DFT results

Ca2Al2Ge2Te (P3m1, trigonal) by r2SCAN, harmonic -> r2SCAN first phonon gap ω_top/ω_bottom (no gap = 1) 1, phonon zero-point energy computed with the r2SCAN functional 33.0 meV per atom, phonon entropy at 298 K calculated with r2SCAN 228.2 J/(mol K)